First-principles data

* BaPt3Si2 (space group P6/mmm, #191): HSE06 hybrid DFT (remark: doubtful: it includes the strain energy of another functional's geometry) heat of formation -0.87 eV/atom
* Ca2ZnIn (space group Fm-3m): r2SCAN meta-GGA heat of formation -0.41 eV/atom
* La2Ag2Au (space group Amm2, #38): r2SCAN meta-GGA heat of formation -0.47 eV/atom
* CaMg2MnSe4 (space group Fmmm): GGA-PBEsol (remark: doubtful: it relaxed to a cell whose proportions differ from the given one's by over 8%) heat of formation -1.18 eV/atom